SrZn₂O₃ (Immm) was studied in r²SCAN, where its volume per atom equals 12 Å^3/atom.